First-principles data

| formula | space group | functional | result |
|---|---|---|---|
| Cs2CaCuBr5 | Cmc21 | r2SCAN+rVV10 | ΔE$_{hull}$ 36 meV per atom; crystal binding energy relative to isolated atoms 3.46 eV atom⁻¹; density 4.09 g/cm^3 |
| Sr3Fe3TaSi2O14 | P321 | r2SCAN+U | ΔE$_{hull}$ 10 meV per atom; density 4.79 g/cm^3; DFT+SOC formation energy -2.824 eV atom⁻¹ |
| TiCaNaCl$_6$ | C2/c, no. 15 | r2SCAN+U+rVV10 | ΔE$_{hull}$ 6 meV per atom; density 2.39 g/cm^3 |
| SrCaCu2O4 | Amm2 | r²SCAN | ΔE$_{hull}$ 26 meV per atom; crystal binding energy relative to isolated atoms 4.83 eV atom⁻¹; density 4.94 g/cm^3 |